DFT results

With at 1064 nm, r2SCAN carried to HSE06's gap by Miller's rule, we obtain for RbMoO3F [Cm] (wavelength: 1064) a largest effective nonlinear optical coefficient d_eff under phase matching at 1064 nm of 9.36 pm/V, a phase-matched figure of merit d_eff²/n³ at 1064 nm of 12.806 pm²/V², an orientationally averaged second-order non-linear coefficient d for a 1064 nm pump of 10.16 pm/V and a maximum second-order NLO coefficient d with the second harmonic co-polarized with the 1064 nm pump of 16.47 pm/V.